Computed values

melt-quenched amorphous Se0.73As0.15S0.12 | r2SCAN with HSE06's shift (remark: a learned potential made the glass) | refractive index at 1550 nm 2.671
lithium tetraselenophosphate in #31, -2.4% biaxial strain parallel to (010) | HSE06 | volume 22.6 Å³ per atom
HgCd2SSe2 in #156 | PBEsol+D3 | lowest optical phonon at the zone centre (negative if imaginary) 17.65 cm⁻¹
Dy2ZrS5 in #62 | r2SCAN, on the structure from HSE06, of the electrons alone, at long wavelengths | refractive index in r2SCAN 2.882 | birefringence in r2SCAN 0.073
monolayer h-BN on TiN(110) | r2SCAN+rVV10 | unrelaxed work of separation 0.746 J/m² | spacing 2.659 Å | work function of the contact 3.072 eV | change of vacuum level on adding the sheet -0.452 eV
gypsum (CaSO4·2H2O) | r2SCAN+rVV10 and r2SCAN | electron Frohlich coupling 3.07 | electron polaron binding 189 meV | electron polaron mass 1.0 m_e | mean longitudinal polar phonon 59 meV
RbCl2F7 in #2 | r2SCAN shifted to the HSE06 gap | onset of direct absorption at 1 per μm 4.96 eV | computed onset above band gap 0.12 eV | direct absorption at 589 nm 0.00 per μm | efficiency of an ideal solar cell 0.5 μm thick by direct absorption 0.0 %
Cs2BeCrS4 in #70, at T = 300 K | r2SCAN+rVV10 | lattice thermal conductivity (a) 2.6 W/(m K) | lattice thermal conductivity (b) 0.81 W/(m K) | lattice thermal conductivity (c) 0.51 W/(m K)
LaNi4B in P6/mmm | r2SCAN | vibrational free energy (50 K) 42 meV/atom | vibrational free energy (100 K) 39 meV/atom | vibrational free energy (200 K) 23 meV/atom | vibrational free energy (298 K) -2 meV/atom | vibrational free energy (600 K) -121 meV/atom | vibrational free energy (1000 K) -337 meV/atom
GaCl2I in #2, under 1 GPa | MACE-MPA-0+D3(BJ) (machine-learned potential) | volume 29.8 Å³ per atom
Ta4IrCu3 in Pmmm | r2SCAN | density 15.28 g/cm³ | mean distance to the nearest neighbour 2.749 Å | lattice constant a 3.844 Å | lattice constant b 3.966 Å | lattice constant c 7.891 Å | mean distance from the Cu site to its 12 nearest neighbours 2.770 Å
Rb3ICl2 in #164 | r2SCAN+rVV10 shifted to the HSE06 gap | refractive index at long wavelengths 1.62 | electronic permittivity 2.61 | refractive index at 589 nm 1.64 | birefringence at long wavelengths 0.007 | birefringence at 589 nm 0.008 | Abbe number 36